Simulation summary

With PET-MAD, anharmonic (SCPH), at 300 K, on a structure that the potential relaxed and DFT didn't, we obtain for BeCN2 (Cmc21, no. 36) (temperature: 300) a V(300 K) from SCPH with an ML potential of 7.60 A^3/atom and a vibrational entropy at room temperature from SCPH with a machine-learning potential of 25.2 J/(mol K).

Calculations on ordered Hf0.5Ti0.5Rh3 (P4/mmm, no. 123) with PBEsol+DMFT yield a Sommerfeld coefficient of 9.400 mJ/(mol K²).

With PBEsol+DMFT, we obtain for the MgSc2Ni (110) surface (P4/mmm, no. 123) (4.5 Å film) a Sommerfeld coefficient of 10.828 mJ/(mol K²).

Calculations on SrLa3Al8 (P3m1, no. 156) with r2SCAN yield an energy above the hull (EAH) of 33 meV per atom, an atomization energy per atom of 3.97 eV per atom, a density of states at the Fermi energy of 0.57 per eV per atom, a bare Sommerfeld coefficient of 16.2 mJ/(mol K²) and a ρ_calc of 4.39 g/cm³.

Calculations on Y2RuAl (P4/mmm, no. 123) with PBEsol+DMFT yield a Sommerfeld coefficient of 4.776 mJ/(mol K²).

Calculations on TiW3 (Fm-3m, no. 225) with r2SCAN yield a softest optical mode frequency at q = 0 (negative if unstable) of 159.8 1/cm, an average linear thermal expansion coefficient at room temperature of 5.299 10⁻⁶/K, a Grüneisen constant γ at room temperature of 1.668, a Cp(300 K) of 96.16 J/(mol K) and a third-law entropy at 298.15 K of 127.00 J/(mol K).

With r2SCAN+U, we obtain for MnTi3(PO4)6 (R3, no. 146) an energy above the hull (EAH) of 74 meV per atom, a density of states at the Fermi energy of 0.25 per eV per atom, a bare Sommerfeld coefficient of 20.4 mJ/(mol K²) and a ρ_calc of 2.87 g/cm³.

Calculations on PtRu5Al6 (Cmmm, no. 65) with PBEsol+DMFT yield a Sommerfeld coefficient of 18.26 mJ/(mol K²).

With r2SCAN, we obtain for Sc3Sb2 (Pnma, no. 62) an energy above the hull (EAH) of 42 meV per atom, an atomization energy per atom of 4.40 eV per atom, a density of states at the Fermi energy of 0.68 per eV per atom, a bare Sommerfeld coefficient of 8.05 mJ/(mol K²), a ρ_calc of 5.10 g/cm³ and a formation energy with SOC of -0.961 eV per atom.

With PBEsol+DMFT, we obtain for SnTiGe2Te2 (P4mm, no. 99) (+1.2% uniaxial strain along [001]) a Sommerfeld coefficient of 5.514 mJ/(mol K²).

As measured, Ru (P63/mmc) has a Sommerfeld coefficient of 2.8 mJ/(mol K²) (A3). With PBEsol+DMFT, we obtain for hcp Ru a Sommerfeld coefficient of 2.218 mJ/(mol K²).

With r2SCAN, we obtain for YNiPt (P-62m) an energy above the hull (EAH) of 103 meV per atom, an atomization energy per atom of 5.63 eV per atom, a density of states at the Fermi energy of 0.49 per eV per atom, a bare Sommerfeld coefficient of 3.48 mJ/(mol K²), a ρ_calc of 10.88 g/cm³ and a formation energy with SOC of -0.796 eV per atom.